DFT results

Rh2Si contact to InAlP2 (110) by r2SCAN => interface energy 0.49 J/m²
Ga2SSe2 [Imm2], (001)-plane biaxial strain: +2%, cell clamped out of plane by r2SCAN => energy relative to the unstrained cell 4.896 meV/atom, mean in-plane stress, positive in tension 1.731 GPa
Ni7Sc3B2 [P63/mmc] by r2SCAN => resistivity times mean free path along worst axis 20.6 ×10⁻¹⁶ Ω m²
Ni2B on GaN(0001) by r2SCAN with HSE06 band edges (remark: this method failed its lab check) => electron barrier 1.29 eV, hole barrier 1.86 eV